Computed values

With revTPSS, we obtain for ZrTa2Ti3 (space group P4/mmm) a unit-cell volume of 108.4 Å³ and a number of formula units Z of 1. Calculations on Ni2RuZn (space group P4/mmm, #123) with DFT (r2SCAN) yield a unit-cell volume of 47.48 Å³, a number of atoms in the cell of 4 and a volume per atom of 11.87 Å³. With r2SCAN+rVV10, we obtain for Cs2SnP2 (space group Ibam, #72) a unit-cell volume (Z = 4) of 732.8 Å³ and a volume per atom of 36.64 Å³. With DFT (r2SCAN), we obtain for MgPd12Ga3 (space group P4/mmm) a unit-cell volume (16 atoms) of 236.6 Å³ and a volume per atom of 14.79 Å³. With DFT (LDA), we obtain for In2AlPSb2 (space group I-4m2, #119) a unit-cell volume (12 atoms) of 349.4 Å³ and a volume per atom of 29.12 Å³. Calculations on Cd4TeSe3 (space group P-43m, #215) with OFR2 yield a unit-cell volume of 237.1 Å³, a number of atoms in the cell of 8 and a volume per atom of 29.64 Å³. With revPBE, we obtain for Al6Ga2PAs7 (space group Cm, #8) a unit-cell volume of 759.4 Å³ and a number of formula units Z of 2. Calculations on VReBr6 (space group R3) with r2SCAN+U+rVV10 yield a unit-cell volume (hexagonal axes, Z = 3) of 656.4 Å³. Calculations on ST12 Si with DFT (r2SCAN) yield a unit-cell volume of 220.2 Å³ and a number of atoms in the cell of 12. With DFT (PBEsol), we obtain for TaZnGa2 (space group P4/mmm, #123) a unit-cell volume (Z = 1) of 60.87 Å³. Calculations on WTa3 (space group P4/mmm, #123) with PET-OMat-S (machine-learned potential) yield a unit-cell volume of 70.52 Å³ and a number of formula units Z of 1. With DFT (PBEsol), we obtain for K2Sn3Te5 (space group C2/m) a unit-cell volume of 715.1 Å³ and a number of atoms in the cell of 20. With PBE+SOC, we obtain for NbC (space group P-6m2, #187) a unit-cell volume (Z = 1) of 23.24 Å³. With vdW-DF-cx, we obtain for Y4CGa2 (space group I4/mmm, #139) a unit-cell volume of 329.4 Å³, a number of formula units Z of 2 and a volume per atom of 23.53 Å³. Calculations on PrFe2Si2 (space group I4/mmm) with DFT (r2SCAN) (remark: doubtful: it relaxed to a cell whose proportions differ from the given one's by over 8%) yield a unit-cell volume of 164.4 Å³, a number of formula units Z of 2 and a volume per atom of 16.44 Å³. With DFT (PBEsol), we obtain for RbBaSrTlI6 (space group R3, #146) a unit-cell volume (hexagonal axes, 30 atoms) of 1473 Å³. Calculations on PbS (space group I4/mmm, #139) with r2SCAN+rVV10 yield a unit-cell volume (Z = 2) of 105.1 Å³. With r2SCAN+SOC, we obtain for Ta2MoAsP2 (space group Amm2) a unit-cell volume of 190.4 Å³, a number of formula units Z of 2 and a volume per atom of 15.86 Å³. Calculations on In3AlP2Sb2 (space group Pmm2, #25) with SOGGA yield a unit-cell volume of 224.1 Å³ and a number of formula units Z of 1. Calculations on AsPSe3 (space group R3, #146) with DFT (r2SCAN) yield a unit-cell volume (hexagonal axes, 60 atoms) of 1517 Å³. Calculations on RbBaVF6 (space group P3m1) with r2SCAN+U yield a unit-cell volume (9 atoms) of 133.6 Å³ and a volume per atom of 14.84 Å³. Calculations on fcc Au with PBE+D3(BJ) yield a unit-cell volume (4 atoms) of 70.00 Å³. Calculations on WAsO5 (space group Pnma) with DFT (PBEsol) yield a unit-cell volume of 427.3 Å³ and a number of atoms in the cell of 28. With rVV10, we obtain for stannite-type Cu2CdSnSe4 a unit-cell volume (16 atoms) of 413.4 Å³.